We ran r²SCAN on Pt5Co4Pd in P4/m (remark: another spin order may be lower) and found that its total magnetic moment per formula unit is 10.74 μB.
We ran r²SCAN on CuSbTe$_2$ in R-3m and found that its total magnetic moment per formula unit is 0.00 μB.
We ran r²SCAN on Al$_3$NiZr$_2$ in R-3m and found that its total magnetic moment per formula unit is 0.00 μB.
When Au$_4$CuKS$_3$ in Ibam is calculated with r²SCAN+rVV10, the total magnetic moment per formula unit is 0.00 μB.
When BeLa$_7$Ca$_{16}$Sb$_8$O$_{48}$ in P1 is calculated with r²SCAN (remark: the magnetic order is undecided), the total magnetic moment per formula unit is 0.99 μB.
We ran LDA on Co3Pt3PdZn in P4mm (remark: another spin order may be lower) and found that its total magnetic moment per formula unit is 6.53 μB.
We ran r²SCAN on Ca3MnN3 in Cmcm (remark: not the ground state) and found that its total magnetic moment per formula unit is 2.00 μB.
When rhombohedral Sb$_2$Te$_3$ is calculated with r²SCAN+D4, the total magnetic moment per formula unit is 0.00 μB.
We ran r²SCAN on W12O32N in Amm2 and found that its total magnetic moment per formula unit is 0.00 μB.
We ran rev-vdW-DF2 on IrNdBr in R-3m (remark: 4f moments left out) and found that its total magnetic moment per formula unit is 0.00 μB.
We ran r²SCAN+rVV10 on NaPF$_6$ in Fm-3m and found that its total magnetic moment per formula unit is 0.00 μB.
When VMoSe$_4$ in P-6m2 is calculated with HSE06, the total magnetic moment per formula unit is 1.00 μB.
We ran PBE on Gd$_7$P$_3$Se$_6$ in P-31m and found that its total magnetic moment per formula unit is 0.00 μB.
We ran r²SCAN on Pa$_2$O$_2$Se in P-3m1 and found that its total magnetic moment per formula unit is 0.00 μB.
When Pt$_2$LaBa in Pmmn is calculated with r²SCAN, the total magnetic moment per formula unit is 0.00 μB.
When AgAc$_3$S$_2$ in Cmcm is calculated with r²SCAN+rVV10, the total magnetic moment per formula unit is 0.44 μB.
When AuBe$_{2}$N in P3m1, No. 156 is calculated with r²SCAN, the total magnetic moment per formula unit is 0.00 μB.
When elpasolite CoKCs$_2$F$_6$ is calculated with r²SCAN, the total magnetic moment per formula unit is 0.00 μB.
When IrCoW$_3$Mo$_3$ in R3 is calculated with PBE (remark: another spin order may be lower), the total magnetic moment per formula unit is 1.62 μB.
When CsLi3Fe4F12 in Pm is calculated with PBE+U, the total magnetic moment per formula unit is 0.00 μB.
When C7H11MnN2O4P in P21 is calculated with r²SCAN+rVV10, the total magnetic moment per formula unit is 0.00 μB.
We ran r²SCAN on Zn$_4$AuRh$_3$ in Pmmm and found that its total magnetic moment per formula unit is 0.00 μB.
When Pt$_2$PdCu$_2$O$_5$ in Cccm is calculated with r²SCAN, the total magnetic moment per formula unit is 0.00 μB.
We ran r²SCAN on Sn$_4$Zr$_9$C$_6$ in R-3m and found that its total magnetic moment per formula unit is 0.00 μB.